DFT results

formula, space group, functional, result
KCuVCl6, "C2, #5", r2SCAN+U+rVV10, effective mass of electrons at an angle of 8° to [101] 5.8 m0; electron mass parallel to the b-axis 8.5 m0; effective mass of electrons at an angle of 9° to [10−1] 20 m0
CuAuSe2S2, P21/m, DFT-r2SCAN, m_e* along c 0.35 m0; electron effective mass perpendicular to the bc plane 0.87 m0; electron mass parallel to the b-axis 2.4 m0